| formula | space group | system | theory | remark | result | measured |
|---|---|---|---|---|---|---|
| NaLiIn2Cl4 | P1 | - | DFT-HSE06 | - | calculated lowest direct bandgap 1.86 eV; calculated E_g (with SOC) 1.84 eV | - |
| Zr5In | No. 65 | - | LDA (VWN) | doubtful: the average over energy may be far from the value at the Fermi level itself, and can even change the other way | near-Fermi-level density of states (DOS, window half-width ≈ 0.2 eV) 1.200 states/eV per atom | - |
| Sr2Mg(BO3)2 | No. 12 | (20-1) face, terminated by O (out of BO), with B (out of BO) and Sr beneath | DFT-r2SCAN | - | E_SS − E_V (filled surface states) 1.15 eV; offset of the empty surface band minimum below the bulk CBM 0.64 eV; tensile surface stress τ averaged over in-plane directions -0.9 N/m | - |
| TiN(001)–MnP-structured PtSi(011) interface | - | - | r²SCAN+rVV10 | - | interfacial work of separation 1.73 J/m²; adhesion energy W_ad (capped at twice the metal's surface energy) 1.73 J/m²; Young–Dupré contact angle 92 deg; equilibrium interface separation d_eq 1.95 Å | - |
| LaFe9Al4 | No. 140 | - | DFT-r2SCAN | - | nearest-neighbour Fe–Fe distance 2.42 Å; closest Fe–Al contact distance 2.52 Å; closest La–Al contact distance 3.39 Å | - |
| Ag2Zn4Al | No. 166 | - | DFT-r2SCAN | - | bare intraband plasma frequency ħω_p 7.43 eV; smallest principal Drude plasma energy ħω_p 7.00 eV; energy of the lowest-lying plasmon 11.25 eV; −ε_1/ε_2 at 633 nm 2.0; total solar absorptance of an opaque surface 14 %; VLT (10 nm film) 16 % | - |
| Zn2GeSe4 | I-4 | - | DFT-r2SCAN | - | shear elastic modulus 26.7 GPa; Young's modulus (Y) 66.9 GPa; ν 0.25; crystal density 5.15 g/cm3; bulk modulus −V(∂P/∂V) 44.5 GPa; universal anisotropic index 0.90 | - |
| B20 CoSi | P213 | - | PET-OMATPES (a learned potential that was trained on r²SCAN), at its own relaxed structure and not DFT's | - | formation energy from the elements -0.5 eV/atom | formation enthalpy -24 kcal/mol (FeSi type) |
| ZrTaSi | Pnma | - | DFT-r2SCAN | - | imaginary part of the dielectric constant due to interband transitions at 3 eV 14; imaginary part of the dielectric constant due to interband transitions at 5 eV 10 | - |
| Sr2O(CN2) | No. 166 | Cl substituting for O, optimal growth conditions for forming the defect | r²SCAN with HSE06 band edges | further charges may be stable | defect formation energy ΔH_D,q (q = +1, E_F = E_V) -2.41 eV | - |
| CdMnSnO4 | No. 74 | temperature: 300, mass of: Mn, mass: 112.4 | Boltzmann equation in r²SCAN+U, with Mn's mass set to 112.4 | without scattering by electrons or spins | orientation-averaged phonon thermal conductivity at 300 K from the Boltzmann transport equation using r²SCAN+U and a modified mass for one element 8.75 W/m-K; largest principal value of the r2SCAN+U BTE lattice thermal conductivity tensor at 300 K after mass substitution on one element 10.42 W/m-K; lowest directional κ_L at 300 K (r2SCAN+U, phonon BTE, one element's mass altered) 7.90 W/m-K; ratio of highest to lowest directional lattice thermal conductivity at 300 K from the Boltzmann transport equation with r2SCAN+U and a modified atomic mass for one element 1.32; isotopically pure κ_lat at 300 K (orientational average, phonon BTE, r²SCAN+U, mass substitution on one element) 8.82 W/m-K; a-axis lattice thermal conductivity at 300 K (BTE, r2SCAN+U, atomic mass of one element modified) 7.90 W/m-K | - |
| YCoCuGe2 | No. 119 | - | DFT-r2SCAN | - | shear elastic modulus 68.5 GPa; Young's modulus (Y) 171 GPa; ν 0.25; crystal density 7.22 g/cm3; bulk modulus −V(∂P/∂V) 114 GPa; universal anisotropic index 0.11 | - |
| ZnBeSe2 | No. 31 | - | DFT-r2SCAN | - | splitting of the top two valence bands 0.18 eV | - |
| MgRh2CuB | P4/mmm | - | DFT-r2SCAN | - | imaginary part of the dielectric constant due to interband transitions at 0.5 eV 49; imaginary part of the dielectric constant due to interband transitions at 0.75 eV 55; imaginary part of the dielectric constant due to interband transitions at 1 eV 45; imaginary part of the dielectric constant due to interband transitions at 1.25 eV 35; imaginary part of the dielectric constant due to interband transitions at 1.5 eV 26; imaginary part of the dielectric constant due to interband transitions at 2 eV 16 | - |
| Ag7Au3 | No. 12 | - | DFT-r2SCAN | - | Fermi-level density of states g(E_F) in the presence of SOC 0.25 per eV per atom | - |
| ScNi4Si | Cmmm | - | DFT-r2SCAN | - | absorption cross section per unit volume of a small sphere in water from 400 to 700 nm 20 μm²/μm³; absorption cross section per unit volume of a small sphere in water from 700 to 1350 nm 4.4 μm²/μm³ | - |
| L12 TaCo3 | - | (111) face | DFT-r2SCAN | - | workfunction 5.0 eV | - |
| Mg4Al3Os(HPO4)4(PO4)4·8H2O | No. 1 | (100) face | DFT-r2SCAN | may be polar | surface energy σ 0.6 J/m² | - |
| LuNi4Cd | No. 216 | (111) face, terminated by half a plane of Cd, with 3 Ni beneath | DFT-r2SCAN | - | workfunction 4.2 eV | - |
| Cu3Au-type CrPt3 | - | under biaxial strain of +0.75% in the (001) plane | DFT-HSE06 | - | near-Fermi-level density of states (DOS, window half-width ≈ 0.2 eV) 0.795 states/eV per atom; spin polarisation of the electronic states near the Fermi level 34.60 %; max. atomic spin moment m_s 3.460 μ_B; E_strain -2.902 meV/atom; mean in-plane normal stress in the tension-positive convention 0.197 GPa | unstrained CrPt3 (Pm-3m): ordered moment 2.22 μB (for Cr, 300 K, ordered alloy) |
| La3Au3Bi4 | No. 220 | Bi 4f7/2 XPS peak | DFT-HSE06 | - | binding energy below the valence band edge 154.98 eV | - |
| Nb6MoRu | No. 139 | - | DFT-r2SCAN | - | shear elastic modulus 80.3 GPa; Young's modulus (Y) 213 GPa; ν 0.33; crystal density 9.18 g/cm3; bulk modulus −V(∂P/∂V) 206 GPa; universal anisotropic index 0.22 | - |
| KU2Se6 | Immm | - | HISS | - | max. atomic spin moment m_s 1.921 μ_B | - |
| Mn4Fe2Ga3 | No. 139 | (109) face | DFT-r2SCAN | - | workfunction 4.5 eV | - |